Computed values

| Compound | Symmetry | Method | Volume by a learned potential, on a structure that it relaxed and DFT didn't [Å³ per atom] | Formation energy by a learned potential, on a structure that it relaxed and DFT didn't [eV per atom] | Energy above rivals by a learned potential, on a structure that it relaxed and DFT didn't [meV per atom] |
|---|---|---|---|---|---|
| hexagonal Rh<sub>2</sub>B | P6<sub>3</sub>/mmc | a learned potential, on a structure that the potential relaxed and DFT didn't | 11.33 | -0.226 | 50 |
| Bi2Cu2O5 | P42/m | a learned potential, on a structure that the potential relaxed and DFT didn't | 13.36 | -0.938 | 86 |
| trigonal KLiInGe | P-3m1 | a learned potential, on a structure that the potential relaxed and DFT didn't | 28.92 | -0.239 | 42 |
| monoclinic BiRh<sub>3</sub>S<sub>6</sub> | P2<sub>1</sub>/c | a learned potential, on a structure that the potential relaxed and DFT didn't | 18.00 | -0.489 | 34 |